{"compound": "InBiSe2", "space_group": "R3m", "system": "neutral Se vacancy (site 1 of 2), 28-atom cell, from the pure elements", "method": "WC", "remark": "doubtful: it includes the strain energy of another functional's geometry", "E_f [eV]": 2.0}
{"compound": "In2PdNi", "space_group": "P4/mmm", "system": "on the lattice of Mg2PdNi", "method": "DFT (PBEsol)", "average DOS within approximately ±0.2 eV of the Fermi level [states/eV per atom]": 0.389, "average Fermi velocity [10⁵ m/s]": 8.037, "largest atomic spin magnetic moment [μ_B]": 0.000}